[hybrid DFT (HSE06)] θ-Al2O3 (C2/m), F on O's site next to N on O's site: metastable (−/2−) level relative to the valence band maximum = 6.00 eV, metastable (−/2−) level's depth below the conduction band minimum = 0.57 eV
[hybrid DFT (HSE06)] α-quartz silicon(IV) oxide (No. 154), vacant O site adjacent to a C-on-Si substitution (remark: C_Si–v_O(0) may not be converged; C_Si–v_O(0) has rearranged away from the named sites): metastable (+/0) level relative to the valence band maximum = 3.28 eV, metastable (+/0) level's depth below the conduction band minimum = 4.50 eV
[PBE0] wurtzite aluminium nitride, Be-on-Al substitution adjacent to a Be-on-Al substitution: metastable (0/−) level relative to the valence band maximum = 1.25 eV
[DFT (r2SCAN)] rhombohedral lanthanum aluminium oxide, N-on-O substitution adjacent to a N-on-O substitution: metastable (0/−) level relative to the valence band maximum = 1.75 eV, metastable (−/2−) level relative to the valence band maximum = 1.80 eV
[DFT (r2SCAN)] monoclinic gallium sesquioxide, Zr-on-Ga substitution adjacent to a N-on-O substitution: metastable (4+/3+) level relative to the valence band maximum = -0.12 eV
[DFT (r2SCAN)] hafnon (hafnium(IV) silicate), P-on-Si substitution adjacent to a P-on-Si substitution: metastable (2+/+) level relative to the valence band maximum = 5.46 eV, metastable (+/0) level relative to the valence band maximum = 3.74 eV, metastable (0/−) level relative to the valence band maximum = 5.49 eV, metastable (−/2−) level relative to the valence band maximum = 4.80 eV, metastable (2−/3−) level relative to the valence band maximum = 5.78 eV
[DFT (r2SCAN)] indium gallium zinc oxide (InGaZnO4) (No. 10), interstitial H adjacent to a vacant Ga site, an ordered alloy: metastable (−/2−) level relative to the valence band maximum = 0.71 eV
[DFT (r2SCAN)] α-quartz germanium(IV) oxide (No. 152), interstitial H adjacent to a Si-on-Ge substitution (remark: the host may rearrange around Si_Ge–H_i(-1)): metastable (0/−) level relative to the valence band maximum = 3.48 eV
[DFT (r2SCAN)] BN (F-43m), Si on B's site next to interstitial H: metastable (2+/+) level relative to the valence band maximum = 2.41 eV, metastable (+/0) level relative to the valence band maximum = 1.38 eV
[DFT (r2SCAN)] monoclinic HfO2 (P21/c), S on O's site next to interstitial Li (remark: S_O–Li_i(+5) may not be converged; a level of S_O–Li_i may be missing): metastable (6+/5+) level relative to the valence band maximum = -0.40 eV, metastable (5+/4+) level relative to the valence band maximum = 0.98 eV